First-principles data

At the r²SCAN level, MgAg2SnSe4 [P-42m, #111] (lattice parameters set to MgAg2SnS4 values) shows a lowest optical phonon at the zone centre (negative if imaginary) of -44.54 cm⁻¹.
According to r²SCAN, WMo2Se2S4 [P3m1, #156] has a powder d of 5.51 pm/V, a largest d with pump and harmonic polarised alike of 8.07 pm/V and a Miller ratio of 0.005 pm/V.
At the r²SCAN level, Sc4Mg3Ru [P4/mmm] shows a permittivity at 633 nm (ε1) of -3.4 and a permittivity at 633 nm (ε2) of 15.
According to r²SCAN, Y6AsN2S2 [C2/m, #12] has a calculated band gap of 0.00 eV.